First-principles data

FeInF₆ (P-31c) by r2SCAN+U and HSE06 -> maximum polar LO phonon wavenumber 635 cm⁻¹
Sm₂O₃ (Ia-3) by r2SCAN -> maximum polar LO phonon wavenumber 582 cm⁻¹
ullmannite-type IrSbSe (P2₁3) by r2SCAN -> maximum polar LO phonon wavenumber 239 cm⁻¹
Sr2Cu2CoO2Se2 (I4/mmm) by r2SCAN and PBEsol+U -> maximum polar LO phonon wavenumber 518 cm⁻¹
CuMnTe4O10 (P42/nbc) by r2SCAN+U and HSE06 -> maximum polar LO phonon wavenumber 758 cm⁻¹
Mg₂TeSe (R3m) by r2SCAN and r2SCAN+rVV10 -> maximum polar LO phonon wavenumber 329 cm⁻¹
ScGaO3 (P63cm) by r2SCAN -> maximum polar LO phonon wavenumber 734 cm⁻¹
Ca4ZnCoSi4O14 (P-4) by r2SCAN+U and HSE06 -> maximum polar LO phonon wavenumber 1091 cm⁻¹